Within r²SCAN+rVV10, hexagonal Cr2AlC(0001) on a tetragonal Nb3Si(100) substrate is found to have a work of separation of 4.43 J/m² and a shortest distance across of 2.31 Å.
Within r²SCAN+U+rVV10 shifted to the HSE06 gap, monoclinic Tl2MnCl5 (Cm) is found to have a refractive index at long wavelengths of 2.05, an electronic permittivity of 4.19, a refractive index at 589 nm of 2.37, a birefringence at long wavelengths of 0.187, a birefringence at 589 nm of 0.421 and an onset of direct absorption at 1 per μm of 2.25 eV.
monoclinic (CH3NH3)2NaRuBr6 (C2/m) was studied in r²SCAN+rVV10 shifted to the HSE06 gap, where its calculated onset above band gap equals 0.16 eV, its onset of direct absorption at 10 per μm equals 4.31 eV, its direct absorption at 589 nm equals 1.3 per μm and its efficiency of an ideal solar cell 0.5 μm thick by direct absorption equals 9.5 %.
Within r2SCAN, a neutral Ni-on-Pd antisite (next to 4 Fe, 3 Ni, 3 Pd and 2 Pt) in Fe3PtPd3Ni5 (Pm) (24-atom cell) is found to have a density of states within about 0.4 eV of the Fermi level of 0.638 states/eV per atom, a spin polarisation near the Fermi level of -55.80 %, a net spin moment of the cell of 30.79 μB and a largest spin moment on one atom of 3.421 μB.
orthorhombic MnFe2 (Cmcm) was studied in MACE-MPA-0 (machine-learned potential) (remark: without LO-TO splitting), where its top optical phonon equals 240 cm⁻¹.
trigonal Tl2PdPt3S6 (P-3m1) was studied in r²SCAN+SOC, where its valence spin splitting equals 0.00 meV, its valence spin splitting coefficient α equals 0.00 eV Å, its conduction spin splitting equals 0.00 meV and its conduction spin splitting coefficient α equals 0.00 eV Å.
rhombohedral Cu8AuSe6 (R-3) was studied in r2SCAN, where its interband ε2 (0.5 eV) equals 32, its interband ε2 (0.75 eV) equals 13, its interband ε2 (1 eV) equals 7.0, its interband ε2 (1.25 eV) equals 7.5, its interband ε2 (1.5 eV) equals 6.1 and its interband ε2 (2 eV) equals 8.1.
Within r²SCAN+rVV10, monoclinic Cs2SiSe2S (C2/m) is found to have a bulk over shear modulus of 2.27, a longitudinal sound speed of 2.64 km/s, a transverse sound speed of 1.39 km/s, a mean sound speed of 1.56 km/s, a Debye temperature of 141 K and a minimum lattice thermal conductivity of 0.28 W/(m K).
cubic LaAu (Pm-3m) was studied in optB88-vdW, where its density of states within about 0.2 eV of the Fermi level equals 0.923 states/eV per atom, its mean Fermi velocity equals 5.673 10⁵ m/s and its energy relative to the Pnma structure equals 73.92 meV/atom.
monoclinic TiSi2O6(110) surface (C2/c) (O termination above TiO, from the bulk band edges) was studied in r2SCAN, where its surface ionization energy equals 7.92 eV.
Within r²SCAN+U, orthorhombic Sr4Y2Cu4Fe2O15 (Fmmm) is found to have a net moment of 0.00 μB per atom.
Mn4FePtNi4 (P4mm) (+1.6% biaxial strain in the (001) plane) was studied in HSE06, where its calculated band gap equals 0.00 eV.
Within r2SCAN, tetragonal BaAu4In4 (P4_2/nmc) is found to have a mean Bader charge (Ba) of 1.40 e, a mean Bader charge (Au) of -0.91 e and a mean Bader charge (In) of 0.56 e.
Within HSE06, monoclinic GaAlB2P4 (Pm) (-2.4% biaxial strain in the (100) plane) is found to have a calculated smallest direct gap of 0.909 eV, an energy relative to the unstrained cell of 16.85 meV/atom and a mean in-plane stress, positive in tension of -7.343 GPa.
Within r2SCAN, orthorhombic NiAgIn (Cmcm) is found to have a mean Bader basin volume (Ni) of 13.5 Å³, a mean Bader basin volume (Ag) of 17.6 Å³ and a mean Bader basin volume (In) of 17.0 Å³.
Within DD-RSH-CAM, a fluorine vacancy defect in rhombohedral YOF (R-3m) (remark: further charges may be stable) is found to have a transition level above valence band (+1/0) of 6.50 eV, a transition level below conduction band (+1/0) of 2.03 eV, a transition level above valence band (0/-1) of 6.91 eV and a transition level below conduction band (0/-1) of 1.62 eV.
Within r2SCAN, monoclinic Cu8TeS4 (Cm) is found to have a mean Bader charge (Cu) of 0.42 e, a mean Bader charge (Te) of -0.19 e and a mean Bader charge (S) of -0.79 e.
rhombohedral LiBi3Te2 (R-3m) was studied in r²SCAN+rVV10, where its width of the hyperbolic range of photon energy equals 0.00 eV, its chroma C* equals 4, its lightness L* equals 81, its redness a* equals -1, its yellowness b* equals -4 and its share of sunlight that a flat surface absorbs equals 45 %.
orthorhombic CaO2(210) surface (Pna2_1) (O termination above Ca, from the bulk band edges) was studied in HSE06, where its surface ionization energy equals 5.61 eV.
orthorhombic LuPtAl (Pnma) was studied in r2SCAN, where its energy of formation equals -1.25 eV per atom.
Within r2SCAN, rhombohedral Hf3Zr2Hg2C2N2 (R-3m) is found to have a density of 11.86 g/cm³, an energy above competing phases of 20 meV/atom, a cohesive energy of 6.31 eV/atom and a states at Fermi level of 0.20 per eV per atom.
hexagonal LuLiO2 (P6_3/mmc) was studied in PBEsol, where its mean electronic relative permittivity equals 3.609, its long-wavelength refractive index (mean over directions) equals 1.900 and its birefringence (extraordinary less ordinary index) equals -0.263.
tetragonal RuO2 (I4/m) was studied in r²SCAN+rVV10, where its highest plasma frequency equals 1.68 eV and its ratio of the highest to the middle plasma frequency equals 2.2.
orthorhombic Ta6WFe5 (Cmmm) was studied in r²SCAN+SOC, where its magnetic hardness parameter equals 3.64, its bound on the energy product equals 17 kJ/m³ and its spin magnetisation equals 0.29 T.